DFT results

| Compound | Space group | Case | Functional | Result |
|---|---|---|---|---|
| Cd₂CoSn | P6₃/mmc | - | PBEsol+DMFT | Sommerfeld coefficient 4.220 mJ/(mol K²) |
| NiIn2S4 | Imma | - | r²SCAN | vibrational contribution to the entropy at 50 K 21.0 J/(mol K); vibrational contribution to the entropy at 100 K 67.2 J/(mol K); vibrational contribution to the entropy at 200 K 151.2 J/(mol K); vibrational contribution to the entropy at 298 K 212.1 J/(mol K); vibrational contribution to the entropy at 600 K 328.3 J/(mol K); vibrational contribution to the entropy at 1000 K 416.5 J/(mol K) |
| Ba₃Zn₄In₂ | C2/m | - | r²SCAN | ΔE_hull 72 meV/atom; cohesive energy (E_coh) 2.19 eV per atom; Fermi-level density of states 0.74 per eV per atom; band value of the electronic specific heat coefficient 15.57 mJ/(mol K²); density 5.59 g/cc |
| ScWN₃ | R3c | - | r²SCAN | vibrational contribution to the entropy at 50 K 5.5 J/(mol K); vibrational contribution to the entropy at 100 K 21.0 J/(mol K); vibrational contribution to the entropy at 200 K 57.5 J/(mol K); vibrational contribution to the entropy at 298 K 90.0 J/(mol K); vibrational contribution to the entropy at 600 K 162.5 J/(mol K); vibrational contribution to the entropy at 1000 K 222.5 J/(mol K) |
| LaNi₂B₂C | I4/mmm | in the LaIr₂B₂C lattice | PBEsol+DMFT | Sommerfeld coefficient 7.122 mJ/(mol K²) |
| Sr₂AgZn₄In₃ | P4̄m2 | - | r²SCAN | ΔE_hull 74 meV/atom; cohesive energy (E_coh) 2.27 eV per atom; Fermi-level density of states 0.48 per eV per atom; band value of the electronic specific heat coefficient 11.3 mJ/(mol K²); density 6.33 g/cc |
| SrAu₈Bi₃ | R3m | - | r²SCAN | ΔE_hull 37 meV/atom; cohesive energy (E_coh) 3.21 eV per atom; Fermi-level density of states 0.26 per eV per atom; band value of the electronic specific heat coefficient 7.4 mJ/(mol K²); density 14.45 g/cc; E_form (SOC) -0.190 eV per atom |
| V₂MoN₃ | R32 | - | PBEsol+DMFT | Sommerfeld coefficient 7.938 mJ/(mol K²) |